- NiIBr (space group #186): r²SCAN+U+rVV10 in-plane (ab) electron effective mass 2.7 mₑ